Crystal  Symmetry  Functional  Result
cubic scandium aluminate (ScAlO3)  Pm-3m  PBEsol  cell volume (Z = 1) 47.17 Å³
monoclinic AgIn17Sb6S36  Pm  HSEsol  cell volume 1376 Å³; number of formula units Z 1; volume per atom 22.93 Å³
BeCN2  P63cm  r²SCAN  unit cell volume (24 atoms) 194.2 Å³
tetragonal lithium magnesium germanide Li2MgGe  P4/mmm  r²SCAN  cell volume 265.8 Å³; number of atoms in the cell 16
tetragonal HfCu intermetallic  P4/nmm  MACE-MPA-0 (machine-learned potential)  unit cell volume (4 atoms) 67.39 Å³
AgNiCoPdO4  P2/m  r²SCAN  cell volume V 86.08 Å³; number of atoms in the cell 8
hexagonal copper beryllium phosphide CuBeP  P63mc  HSE06  unit cell volume 79.98 Å³; number of atoms in the cell 6
orthorhombic LaYMn2Co2Sb4  C222  PBEsol  unit cell volume 403.2 Å³; number of atoms in the cell 20
monoclinic Pd3AgHg3 intermetallic  C2/m  BEEF-vdW  volume of the unit cell (Z = 4) 528.7 Å³
orthorhombic GeB  Iba2  PBEsol  unit cell volume (16 atoms) 206.4 Å³
tetragonal lithium thallium iodide Li2TlI3  P-4m2  vdW-DF3-opt1  volume of the conventional unit cell (Z = 1) 197.7 Å³
monoclinic zinc molybdenum oxide Zn2MoO4  C2/c  r²SCAN  unit cell volume (28 atoms) 371.7 Å³; volume per atom 13.27 Å³
rhombohedral magnesium silicon nitride (MgSiN2)  R-3m  PBEsol  volume of the unit cell (hexagonal axes, 12 atoms) 101.2 Å³
orthorhombic barium palladium platinum oxide BaPdPt2O6  Cmmm  r²SCAN  unit cell volume 259.3 Å³; number of atoms in the cell 20
rhombohedral In2NP  R3m  PET-OMAD-S (machine-learned potential)  unit cell volume (hexagonal axes, 12 atoms) 242.1 Å³
monoclinic Cs16MgHg7I8Br24  Cm  HSEsol  unit cell volume 4776 Å³; number of formula units Z 2; volume per atom 42.64 Å³
cubic TaCoCu4 intermetallic  F-43m  optB86b-vdW  volume of the unit cell (Z = 4) 295.8 Å³
tetragonal SrNbO2Se  P4/mmm  PET-MAD-S 1.6 (machine-learned potential)  unit-cell volume 87.36 Å³; number of atoms in the cell 5
WC-type molybdenum mononitride  -  r²SCAN  cell volume V 20.23 Å³; number of formula units Z 1; volume per atom 10.11 Å³
orthorhombic GeSiCSn  Pmm2  PBE  unit cell volume (Z = 1) 73.83 Å³
monoclinic KYSeS  C2/m  r²SCAN  volume of the unit cell 445.1 Å³; number of atoms in the cell 16; volume per atom 27.82 Å³
rhombohedral B3N2As  R32  r2SCAN+rVV10  unit cell volume (hexagonal axes) 477.6 Å³; number of formula units Z 6
B2 cobalt aluminide  Pm-3m  rVV10  cell volume V 23.38 Å³; number of formula units Z 1
monoclinic TiTeCl2  C2/m  r2SCAN+U+rVV10  volume of the conventional unit cell 454.2 Å³; number of atoms in the cell 16
C16H8N2  P-1  PET-MAD-S 1.6+D3(BJ) (machine-learned potential)  cell volume 270.3 Å³; number of formula units Z 1; volume per atom 10.39 Å³
Ti2PdAl3  R-3m  r²SCAN  volume of the conventional unit cell (hexagonal axes) 283.6 Å³; number of atoms in the cell 18; volume per atom 15.76 Å³
orthorhombic KSbCl4  Cmc21  r2SCAN+rVV10  unit-cell volume (24 atoms) 727.0 Å³
trigonal rubidium iron tungsten oxide RbFeW2O8  P-3m1  r²SCAN  unit cell volume (12 atoms) 211.1 Å³
tetragonal lead mercury selenide Pb4HgSe5  I4/mmm  GAM  unit-cell volume 635.2 Å³; number of formula units Z 2
SnZnSe2  R-3m  PBEsol  unit-cell volume (hexagonal axes, Z = 3) 265.9 Å³
orthorhombic cesium tantalate (CsTaO3)  Cmmm  PBEsol  unit cell volume 292.6 Å³; number of formula units Z 4
rhombohedral BaCu2Al intermetallic  R-3m  AM05  unit-cell volume (hexagonal axes) 269.1 Å³; number of formula units Z 3; volume per atom 22.42 Å³